First-principles data

Compound  Space group  Functional  Remark  Result  lab value
B-vanadium(V) oxide  -  DFT (r2SCAN)  -  ion-clamped dielectric constant 7.94; ionic part of the relative permittivity 84.4; refractive index 2.82; linear birefringence 0.843; below-gap reflectance 0.227; α_e 11.9 Å³ per formula unit  V2O5 (Pmmn): electronic permittivity = 4, refractive index = 2.42
Ca4MnO5  No. 87  hybrid DFT (HSE06)  -  ion-clamped dielectric constant 3.56; refractive index 1.89; linear birefringence 0.011; below-gap reflectance 0.094; α_e 14.5 Å³ per formula unit  -
HgZn2Te3  No. 9  r2SCAN and r2SCAN+rVV10  -  ion-clamped dielectric constant 9.30; ionic part of the relative permittivity 4.13; refractive index 3.05; linear birefringence 0.038; below-gap reflectance 0.256; α_e 31.7 Å³ per formula unit  -
PbSe2  Pa-3  hybrid DFT (HSE06)  -  ion-clamped dielectric constant 9.95; refractive index 3.15; linear birefringence 0.000; below-gap reflectance 0.269; α_e 16.5 Å³ per formula unit  -
double perovskite strontium copper tellurate  -  hybrid DFT (HSE06)  -  ion-clamped dielectric constant 3.92; refractive index 1.98; linear birefringence 0.064; below-gap reflectance 0.108; α_e 14.8 Å³ per formula unit  -
La3TaO7  No. 65  DFT (r2SCAN)  has imaginary modes  ion-clamped dielectric constant 4.41; refractive index 2.10; linear birefringence 0.052; below-gap reflectance 0.126; α_e 21.5 Å³ per formula unit; frequency of the highest polar LO mode 709 cm-1  -
LaSe2F  No. 2  hybrid DFT (HSE06)  -  ion-clamped dielectric constant 5.62; refractive index 2.37; linear birefringence 0.339; below-gap reflectance 0.165; α_e 13.9 Å³ per formula unit  -
Zn3Al2S6  No. 146  DFT (r2SCAN)  -  ion-clamped dielectric constant 4.91; ionic part of the relative permittivity 3.05; refractive index 2.22; linear birefringence 0.022; below-gap reflectance 0.143; α_e 30.8 Å³ per formula unit  -